Q: What does r2SCAN give for CsCaCuF$_{6}$ in Imma?
A: The EFG V$_{zz}$ (Cs) is 2.07 ×10²¹ V/m², the cesium electric field gradient (EFG) asymmetry parameter is 0.90, the magnitude of the Cs quadrupole coupling constant is 0.172 MHz, the highest ν$_{NQR}$(Cs) is 0.034 MHz, the EFG V$_{zz}$ (Ca) is 4.39 ×10²¹ V/m² and the calcium electric field gradient (EFG) asymmetry parameter is 0.71.

Task: estimate the rVV10 result for GeSn$_{2}$S$_{3}$Se$_{3}$ in R3.
Answer: harmonic mean of the directional hole effective masses 0.718 m_0

Q: What does PBEsol give for the neutral point defect O$_{i}$ in Sc$_{4}$CdZnO$_{8}$ in F$\bar{4}$3m (28-site supercell)?
A: The calculated widest DOS gap near the Fermi level E$_{F}$ is 2.714 eV and the calculated HOMO-LUMO gap is 2.714 eV.

Q: What does r2SCAN give for a nearest-neighbor V$_{Ge}$–C$_{Si}$ pair in zinc-blende Si$_{0.5}$Ge$_{0.5}$ in F$\bar{4}$3m (alloy with ordered site occupancy) (remark: C_Si–v_Ge(+1) can rearrange into a lower defect; C_Si–v_Ge(0) can rearrange into a lower defect; at or just beyond a band edge in HSE06)?
A: The (+/0) thermodynamic transition level above the valence band edge is -0.05 eV.

Task: estimate the r2SCAN result for Sc$_{4}$Mg$_{3}$Co in P4/mmm.
Answer: single-crystal elastic constant C11 116 GPa, single-crystal elastic constant C12 17.0 GPa, single-crystal elastic constant C13 45.5 GPa, single-crystal elastic constant C33 69.0 GPa, single-crystal elastic constant C44 55.7 GPa and single-crystal elastic constant C66 22.4 GPa

Task: estimate the HSE06 result for AuCuSb in F$\bar{4}$3m.
Answer: volume 20.5 Å3/atom

Q: What does r2SCAN give for the (100) face of Cr3Si-type V$_{3}$Pt (a half-occupied layer of V termination above V$_{2}$Pt)?
A: The directionally averaged tensile surface stress is 2.0 N/m.

Q: What does HSE06 give for LaPo in Fm$\bar{3}$m?
A: The volume is 36.1 Å3/atom.

Q: What does Boltzmann equation in r2SCAN give for BiMn2O6 in P-31m (remark: without scattering by electrons or spins; metallic, and in good metals electrons carry most of the heat; the lattice part leaves out scattering by electrons, so may be too high)?
A: The lattice thermal conductivity anisotropy κ$_{max}$/κ$_{min}$ at room temperature (r2SCAN) is 1.54, the κ$_{lat}$ along the lowest-conductivity axis (T = 300 K, r²SCAN) is 6.46 W m-1 K-1 and the orientation-averaged phonon thermal conductivity at room temperature from r²SCAN Boltzmann transport calculations is 8.78 W m-1 K-1.

Task: estimate the r2SCAN + SOC result for Li$_{4}$SrN$_{2}$ in I4$_{1}$/amd (remark: The undoped crystal's own electrons and holes change the coefficient by 10 μV/K or more up to 10¹⁸ per cm³ at 900 K, and the second set's often at heavier doping and lower temperature too. Those values hang on the gap, and on giving electrons and holes the same relaxation time. r2SCAN usually makes a gap too narrow. HSE06 gives these bands a gap of 1.83 eV).
Answer: undoped thermopower S at 900 K with relaxation time inversely proportional to the DOS -694 μV K⁻¹

Task: estimate the MACE-MPA-0 (machine-learned potential) result for Al5Pt4Mn in P4/mmm.
Answer: Voigt–Reuss–Hill shear modulus 60.48 GPa, E$_{VRH}$ 162.8 GPa, single-crystal elastic constant C11 267.4 GPa, single-crystal elastic constant C12 127.6 GPa, single-crystal elastic constant C13 150.2 GPa and single-crystal elastic constant C33 200.0 GPa

Task: estimate the r2SCAN result for TiRu$_{4}$Al$_{5}$ in Cmmm.
Answer: theoretical density 7.08 g/cm³, energy relative to competing phases -19 meV atom⁻¹, cohesive energy per atom 5.60 eV atom⁻¹ and electronic DOS g(E$_{F}$) 0.26 per eV per atom